r²SCAN with spin–orbit coupling run on Bi3SeS3 (P21/m) (remark: The undoped crystal's own electrons and holes change the coefficient by 10 μV/K or more up to 10²¹ per cm³ at 300 K, up to 10²¹ at 600 K and up to 10²¹ at 900 K, and the second set's often at heavier doping and lower temperature too. Those values, of which some even have their sign reversed, hang on the overlap, and on giving electrons and holes the same relaxation time. r2SCAN can close a real gap. HSE06 gives these bands no gap) finished: undoped Seebeck coefficient (best conducting, 300 K) = 0 μV/K, undoped Seebeck coefficient (best conducting, 600 K) = -3 μV/K, undoped Seebeck coefficient (best conducting, 900 K) = -7 μV/K, undoped Seebeck coefficient (second, 300 K) = -4 μV/K, undoped Seebeck coefficient (second, 600 K) = -8 μV/K, undoped Seebeck coefficient (second, 900 K) = -13 μV/K